Q: What does r2SCAN+U give for FeV6Sb3O24 in R3?
A: The total magnetic moment is 5.00 μB per formula unit.

Task: estimate the DFT-r2SCAN result for MgTi2Ir2Sn2 in I-42d.
Answer: net moment per formula unit 0.00 μB

Q: What does r2SCAN+rVV10 give for magnesium tellurite in Pnma?
A: The magnetic moment per formula unit is 0.00 μB.

Q: What does DFT-r2SCAN give for CuHgBe2InTe5 in P1?
A: The net moment is 0.00 μB/formula unit.